Simulation summary

- tetragonal La2PdAu3Al4 (space group P-4m2, no. 115): r²SCAN heat of formation -0.85 eV per atom
- ThNF (space group R-3m): r²SCAN heat of formation -3.13 eV per atom